Computed values

DFT-LDA run on CdZn2SeTe2 (Cm) finished: unit cell volume = 326.8 Å³, number of formula units Z = 2
bond-order (force field) run on CdZnTe2 (cadmium zinc telluride) (P3m1) finished: cell volume V = 122.8 Å³, number of formula units Z = 1
vdW-DF2 run on Nb2Cu3 (Immm) finished: unit cell volume = 156.8 Å³, number of formula units Z = 2
HSE06 hybrid DFT run on BaLi4As2 (barium lithium arsenide) (R-3m) finished: conventional cell volume (hexagonal axes, 21 atoms) = 430.5 Å³
HSE06 hybrid DFT run on RbKNb2O6 (rubidium potassium niobium oxide) (Imm2) finished: conventional cell volume = 535.6 Å³, number of formula units Z = 4
DFT (PBEsol) run on FeSn (iron monostannide) (Cmmm) finished: unit-cell volume (12 atoms) = 205.3 Å³
r2SCAN meta-GGA run on In5AlN6 (indium aluminum nitride) (P3m1) finished: unit cell volume = 176.6 Å³, number of atoms in the cell = 12
r2SCAN meta-GGA run on zinc-blende SiGe (F-43m) finished: unit cell volume = 170.4 Å³, number of formula units Z = 4
r2SCAN+rVV10 run on Sr2RhH5 (strontium rhodium hydride) (I4mm) finished: unit-cell volume (Z = 2) = 216.6 Å³
DFT-LDA run on BiSeI (bismuth selenoiodide) (P2_1/m) finished: conventional cell volume (Z = 2) = 199.3 Å³
HSE06 hybrid DFT run on Sc2InSe (scandium indium selenide) (R3m) finished: cell volume (hexagonal axes) = 269.2 Å³, number of atoms in the cell = 12
r2SCAN meta-GGA run on HgCu7 intermetallic (Fm-3m) finished: unit-cell volume = 407.9 Å³, number of atoms in the cell = 32
MACE-MPA-0 (machine-learned potential) run on UCoAl4 intermetallic (P-62m) finished: unit cell volume (18 atoms) = 296.2 Å³
r2SCAN meta-GGA run on CdIn2TeSSe2 (P1) finished: unit-cell volume (Z = 1) = 212.7 Å³
MACE-MPA-0 (machine-learned potential) run on Ag2AuAl intermetallic (P4/mmm) finished: volume of the unit cell = 68.71 Å³, number of formula units Z = 1, volume per atom = 17.18 Å³
SevenNet-l3i5 (machine-learned potential) run on SrS3 (Aea2) (remark: doubtful: it relaxed to a cell whose proportions differ from the given one's by over 8%) finished: cell volume = 416.5 Å³, number of formula units Z = 4
r2SCAN meta-GGA run on Ti4Be2O (Fd-3m) finished: unit cell volume = 1393 Å³, number of formula units Z = 16
r2SCAN+D4 run on GaOF (Pnma) finished: cell volume V = 134.8 Å³, number of atoms in the cell = 12
HSE06 hybrid DFT run on V3Pd2Pt intermetallic (P4/mmm) finished: cell volume V = 82.58 Å³, number of atoms in the cell = 6, volume per atom = 13.76 Å³
DFT (PBEsol) run on Ag5NCl2 (R-3m) finished: unit-cell volume (hexagonal axes) = 446.1 Å³, number of atoms in the cell = 24
HSE06 hybrid DFT run on Ba2BiTaO6 (C2/m) finished: cell volume = 313.4 Å³, number of atoms in the cell = 20
r2SCAN+rVV10 run on W2Au3P5 (tungsten gold phosphide) (R-3m) finished: unit cell volume (hexagonal axes, Z = 3) = 509.4 Å³
r2SCAN meta-GGA run on Hf9HgSn2 intermetallic (P4_2/mmc) finished: cell volume V (Z = 2) = 513.4 Å³
DFT (PBE) run on RhUTe (I4/mmm) finished: unit cell volume (12 atoms) = 278.5 Å³